Task: estimate the r2SCAN+rVV10 result for C19H13ClO2 (P21).
Answer: cell volume V 678.3 Å³ and number of formula units Z 2

Q: What does PBEsol give for CdK<sub>4</sub>AsP (R3m, rhombohedral)?
A: The unit cell volume (hexagonal axes, Z = 3) is 761.1 Å³.

Q: What does r2SCAN give for TaGe (P2<sub>1</sub>3, cubic)?
A: The unit cell volume (Z = 4) is 133.4 Å³.

Task: estimate the SOGGA result for Hg<sub>4</sub>Mg<sub>2</sub>SeS<sub>5</sub> (Cm, monoclinic).
Answer: unit-cell volume (24 atoms) 593.3 Å³